- trigonal RbAgSiBr₆ in P312: LDA unit cell volume 279.3 Å³, number of formula units Z 1, volume per atom 31.03 Å³
- triclinic CuAgCdGeSTe₃ in P1: HSE06 unit cell volume (Z = 1) 224.3 Å³
- orthorhombic FePd₂Mn₃Ni₉ in Imm2: PBEsol unit cell volume (Z = 2) 344.4 Å³, volume per atom 11.48 Å³
- Ag2HgSiSTe3 in Cm: HSE06 unit cell volume (16 atoms) 477.7 Å³
- tetragonal La₂GaSi₂ in P4/mbm: HSE06 unit cell volume (Z = 2) 241.7 Å³, volume per atom 24.17 Å³
- rhombohedral WSSe in R3m: r²SCAN+D3(BJ) unit cell volume (hexagonal axes) 172.4 Å³, number of formula units Z 3
- cubic perovskite CaMoO₃: PET-OMAD-S (machine-learned potential) unit cell volume (Z = 1) 60.01 Å³, volume per atom 12.00 Å³
- monoclinic NpBr₃·6H₂O in P2/c: r²SCAN+rVV10 unit cell volume (44 atoms) 547.4 Å³, volume per atom 12.44 Å³
- tetragonal ZrNbCN in I4₁md: PBEsol unit cell volume (16 atoms) 183.7 Å³
- cubic Pt₃Si in Pm3̄m: PBEsol unit cell volume (4 atoms) 57.72 Å³, volume per atom 14.43 Å³
- Al2AsP in P-4m2: rev-vdW-DF2 unit cell volume (4 atoms) 88.33 Å³
- monoclinic CrFeNi₂ in C2/m: r2SCAN unit cell volume (Z = 40) 1840 Å³, volume per atom 11.50 Å³
- tetragonal silver gallium telluride in I4̄2d: AM05 unit cell volume 493.2 Å³, number of formula units Z 4
- Ti2W2Os2Si3 in Ima2: PBE unit cell volume (36 atoms) 524.2 Å³, volume per atom 14.56 Å³
- orthorhombic CaAg₄Zn in Pmma: r2SCAN unit cell volume 235.7 Å³, number of formula units Z 2
- InGaSeTe in P3m1: r²SCAN+D3(BJ) unit cell volume 119.8 Å³, number of formula units Z 1
- YZnPO in P4/nmm: HSE06 unit cell volume 131.2 Å³, number of formula units Z 2
- monoclinic Sr₃Nb₂As₄ in C2/m: r2SCAN unit cell volume (18 atoms) 471.1 Å³, volume per atom 26.17 Å³
- tetragonal Ta₄Ru in I4/m: HISS+SOC unit cell volume (Z = 2) 169.7 Å³, volume per atom 16.97 Å³
- rhombohedral TlZnScTe₃ in R3m: r²SCAN+rVV10 unit cell volume (hexagonal axes, Z = 3) 545.9 Å³
- rock-salt CdTe in Fm-3m: PBEsol unit cell volume 216.7 Å³, number of atoms in the cell 8, volume per atom 27.09 Å³
- triclinic Na₂LiInBrCl₅ in P1: PET-MAD-S 1.6 (machine-learned potential) unit cell volume 257.3 Å³, number of formula units Z 1
- orthorhombic AgCd₂GaSe₄ in Fmm2: PET-OMat-S (machine-learned potential) unit cell volume 890.1 Å³, number of atoms in the cell 32, volume per atom 27.82 Å³
- IrCuAl4 in I422: PET-OMat-S (machine-learned potential) unit cell volume 185.9 Å³, number of formula units Z 2
- SnPbZrTiO6 in Pmm2: PBEsol unit cell volume (Z = 1) 135.1 Å³
- monoclinic Fe₃CrO₆ in C2: r²SCAN+U unit cell volume 430.8 Å³, number of formula units Z 4
- Pb2HfTiO6 in R3m: LAK unit cell volume (hexagonal axes) 407.9 Å³, number of atoms in the cell 30
- tetragonal Bi₂CoTe₅ in I4/mmm: r²SCAN+rVV10 unit cell volume (16 atoms) 484.8 Å³
- orthorhombic MgAg₂Ga₃ in Pmc2₁: r2SCAN unit cell volume 212.5 Å³, number of atoms in the cell 12
- CsRbF2 in P4/mmm: PET-MAD-S 1.6 (machine-learned potential) unit cell volume 99.77 Å³, number of formula units Z 1
- monoclinic BaSrAg₄Sn₂S₄Se₄ in P2: HSE06 unit cell volume 423.6 Å³, number of formula units Z 1
- CuZnTi4N3 in Cm: OFR2 unit cell volume (54 atoms) 605.9 Å³, volume per atom 11.22 Å³